DFT results

At the MACE-MPA-0 (machine-learned potential) level, SnSi5C6 (space group Cm) shows a unit-cell volume (24 atoms) of 275.2 Å³.

At the GGA-PBE level, SbAsTa2O8 (space group Pnn2) shows a unit-cell volume (Z = 2) of 334.1 Å³ and a volume per atom of 13.92 Å³.

At the r2SCAN meta-GGA level, Fe2NiZnC (space group P4/mmm) shows a cell volume V (5 atoms) of 54.42 Å³ and a volume per atom of 10.88 Å³.

According to PET-OMat-S (machine-learned potential), Pt3Au2CuSn6 (space group P-3m1) has a unit-cell volume of 258.0 Å³, a number of formula units Z of 1 and a volume per atom of 21.50 Å³.

At the r2SCAN meta-GGA level, Hg (space group P6/mmm) shows a unit cell volume of 81.18 Å³ and a number of atoms in the cell of 3.

According to r²SCAN+D3(BJ)-ATM, NaAgIn2S2Te2 (space group C2) has a unit cell volume of 469.1 Å³, a number of formula units Z of 2 and a volume per atom of 29.32 Å³.

According to r2SCAN meta-GGA, MgCd5Se6 (space group R3) has a unit-cell volume (hexagonal axes) of 1023 Å³, a number of atoms in the cell of 36 and a volume per atom of 28.42 Å³.

At the r²SCANh level, half-Heusler LiCdP shows a unit cell volume (12 atoms) of 225.2 Å³ and a volume per atom of 18.77 Å³.

At the r2SCAN meta-GGA level, TiWSi (space group P4/nmm) shows a volume of the unit cell (Z = 2) of 93.61 Å³ and a volume per atom of 15.60 Å³.

According to SevenNet-0 (machine-learned potential), Sn5SiGe4 (space group Cm) has a unit cell volume of 588.5 Å³ and a number of atoms in the cell of 20.

According to r²SCAN+rVV10, Ag5Au2Te4 (space group C2/m) has a cell volume of 568.0 Å³ and a number of formula units Z of 2.

At the r²SCAN+rVV10 level, Ba3Sn2P4 (space group P21/c) shows a unit cell volume (36 atoms) of 1110 Å³.

At the HSE06 hybrid DFT level, ScZrW4 (space group F-43m) shows a volume of the conventional unit cell of 439.3 Å³ and a number of atoms in the cell of 24.

At the GGA-PBEsol level, Ag2Cu (space group Fmmm) shows a volume of the unit cell (36 atoms) of 536.3 Å³.

At the r2SCAN meta-GGA level, Y4GeS3 (space group I4/mmm) shows a unit cell volume of 356.6 Å³ and a number of formula units Z of 2.

According to r²SCAN+rVV10, Na3Pm3HfS8 (space group R-3m) has a unit-cell volume (hexagonal axes, 45 atoms) of 1096 Å³.

At the MACE-MPA-0 (machine-learned potential) level, Pb3ZnSe3Te (space group Pm) shows a unit cell volume of 286.7 Å³, a number of formula units Z of 1 and a volume per atom of 35.84 Å³.

At the vdW-DF3-opt2 level, benitoite-type BaTiSi3O9 shows a volume of the conventional unit cell of 376.9 Å³, a number of formula units Z of 2 and a volume per atom of 13.46 Å³.

According to GGA-PBE, PbRu3O8 (space group C2/m) has a volume of the unit cell of 285.1 Å³ and a number of atoms in the cell of 24.

According to GGA-PBEsol, BaReF6 (space group R-3) has a cell volume (hexagonal axes) of 554.6 Å³, a number of formula units Z of 3 and a volume per atom of 23.11 Å³.

According to r2SCAN meta-GGA, LaSc2S4 (space group Cmcm) has a unit cell volume (Z = 4) of 595.8 Å³ and a volume per atom of 21.28 Å³.

At the PBE+D3(BJ) level, Bi3SbSe3Te3 (space group R3m) shows a volume of the unit cell (hexagonal axes) of 906.9 Å³ and a number of formula units Z of 3.

According to GGA-PBEsol, Zr2TiC3 (space group I4/mmm) has a unit cell volume (12 atoms) of 142.7 Å³ and a volume per atom of 11.90 Å³.

At the r2SCAN meta-GGA level, ZrGeO4 (space group R-3m) shows a unit cell volume (hexagonal axes, Z = 6) of 922.9 Å³.